DFT (r2SCAN) predicts that tetragonal RhPtAl (space group I4mm, No. 107) has an imaginary dielectric function ε_2 (interband only) at 3 eV of 11 and an imaginary dielectric function ε_2 (interband only) at 5 eV of 6.6.
r²SCAN+SOC gives a Sb substitutional on Sn (SbSn) (next to 1 S, 3 Se and 2 Te) in orthorhombic Sn₂SSe₂Te (space group Imm2, No. 44) (on 1 of 12 sublattice sites) a density of states N(E) averaged over approximately E_F ± 0.4 eV of 0.175 states/eV per atom.
Eliashberg theory (on r²SCAN's linear response, with PBEsol's spin-orbit correction) gives NaCu2Te2 (space group P-3m1) a r2SCAN electronic specific heat coefficient γ, including any spin-orbit correction of 9.16 mJ/(mol K²), a r2SCAN superconducting critical temperature from the anisotropic Eliashberg equations with any spin–orbit coupling (SOC) correction applied of 0.0 K, an electron-phonon coupling constant λ of 0.321, a superconducting critical temperature T_c (isotropic Migdal–Eliashberg, r2SCAN, with any spin–orbit coupling correction) of 0.0 K, a λ × mean-squared phonon energy from r2SCAN (SOC correction included, if any) of 45 meV² and an ω_log of 8.2 meV.
DFT (r2SCAN) predicts that Rb4TlF5 (space group I4) has a n(Rb 4p) per atom summed over filled states of 6.0, a barycentre of the filled part of the Rb 4p band referenced to the valence band edge E_v of -8.80 eV, a n(Tl 6s) per atom summed over filled states of 1.8, a barycentre of the filled part of the Tl 6s band referenced to the valence band edge E_v of -2.67 eV, a n(Tl 6p) per atom summed over filled states of 0.5 and a barycentre of the filled part of the Tl 6p band referenced to the valence band edge E_v of -2.47 eV.
r²SCAN+rVV10 predicts that monoclinic Cs₂NaAs₇ (space group P2₁/c, No. 14) has a minimum As–As interatomic distance of 2.35 Å, a Na–As nearest-neighbor distance of 2.96 Å and a Cs–As nearest-neighbor distance of 3.60 Å.
DFT (r2SCAN) gives Mn5CdSb3 (space group P4/nmm) an average volume per atom of 20.1 Å³ per atom.
DFT (r2SCAN) predicts that tetragonal NdRhSi₃ (space group I4mm, No. 107) has a λ_ep of 0.51, a relative contribution of the three lowest phonon branches to λ of 21 %, a SC transition temperature with 4f magnetism ignored of 1.7 K, an anisotropic superconducting T_c neglecting 4f magnetic moments of 1.9 K, a T_c (McMillan, no 4f moments) of 2.0 K and a T_c (Allen-Dynes, no 4f moments) of 2.0 K.
DFT (r2SCAN) predicts that orthorhombic TaW₂ (space group Fmmm, No. 69) has a mean Bader effective charge Q_B of Ta of 0.47 e and a mean Bader effective charge Q_B of W of -0.23 e.